{"formula": "SrAgPtSi2", "sg": "I-4m2", "xc": "r²SCAN", "cell volume (Z = 2) [Å³]": 191.2}
{"formula": "CsScMo2O8", "sg": "P-3m1", "xc": "PBE", "unit cell volume [Å³]": 251.5, "number of atoms in the cell": 12}